Simulation summary

MACE-MPA-0 (machine-learned potential) predicts that orthorhombic Sn2HfGeO8 (space group Pmmm, no. 47) (-0.8% (100) biaxial strain) has a strain energy of 1.461 meV/atom and a ⟨σ∥⟩ (tension positive) of -2.475 GPa.
PET-OMAD-S (machine-learned potential) predicts that tetragonal sodium zinc antimonide (space group P4/nmm, no. 129) (-1% (001) biaxial strain) has a strain energy of 1.115 meV/atom and a ⟨σ∥⟩ (tension positive) of -0.779 GPa.
PBE gives rock-salt lead monoselenide (space group Fm-3m, no. 225) (-1% (111) biaxial strain) a strain energy of 1.361 meV/atom and a ⟨σ∥⟩ (tension positive) of -0.725 GPa.
PBE predicts that dhcp metallic silver (-4.5% equibiaxial strain in (0001), other strain components zero) (remark: doubtful) has a strain energy of 59.81 meV/atom.
LAK gives diamond-cubic germanium (space group Fd-3m, no. 227) (+0.75% (001) biaxial strain) a strain energy of 1.114 meV/atom and a ⟨σ∥⟩ (tension positive) of 0.939 GPa.
optB86b-vdW gives antifluorite diberyllium carbide (-0.8% axial strain in the [111] direction) a strain energy of 0.636 meV/atom and a stress along the uniaxial loading direction (positive for tension) of -3.743 GPa.
Stillinger-Weber (force field) gives zinc-blende CdSe (space group F-43m) (-0.8% biaxial strain in the (001) plane) a strain energy of 1.049 meV/atom and a ⟨σ∥⟩ (tension positive) of -0.767 GPa.
PBE gives β′-AgMg (+0.8% (110) biaxial strain) (remark: doubtful) a strain energy of 0.934 meV/atom.
r2SCAN predicts that tetragonal ZnMgO2 (space group P4/mmm, no. 123) (+2.4% equibiaxial strain in (110), other strain components zero) has a strain energy of 12.67 meV/atom and a ⟨σ∥⟩ (tension positive) of 8.435 GPa.
PBEsol gives B3 beryllium telluride (+2.25% (001) biaxial strain) a strain energy of 7.032 meV/atom and a ⟨σ∥⟩ (tension positive) of 2.224 GPa.
PBEsol predicts that rock-salt strontium monotelluride (space group Fm-3m, no. 225) ([001] axis strained by -3%, remaining dimensions unchanged) has a strain energy of 10.15 meV/atom and a stress along the uniaxial loading direction (positive for tension) of -3.146 GPa.
PET-MAD-S 1.6 (machine-learned potential) predicts that white tin (elemental tin) (+2% equibiaxial strain in (001), other strain components zero) has a strain energy of 7.669 meV/atom and a ⟨σ∥⟩ (tension positive) of 2.113 GPa.
PET-OMat-S (machine-learned potential) predicts that greenockite (cadmium monosulfide) (+0.5% (0001) biaxial strain) has a strain energy of 0.367 meV/atom and a ⟨σ∥⟩ (tension positive) of 0.446 GPa.
PBE+D3 predicts that zinc-blende GaAs (space group F-43m) (+0.75% shear strain between [110] and [001]) has a strain energy of 0.232 meV/atom and a shear stress τ of 0.420 GPa.
vdW-DF-cx predicts that 3C-SiC (space group F-43m) (+1.5% uniaxial strain along [111]) has a strain energy of 3.862 meV/atom and a stress along the uniaxial loading direction (positive for tension) of 7.664 GPa.
LDA predicts that cubic dicopper sulfide (space group Pn-3m, no. 224) (+3% equibiaxial strain in (001), other strain components zero) has a strain energy of 15.98 meV/atom and a ⟨σ∥⟩ (tension positive) of 4.359 GPa.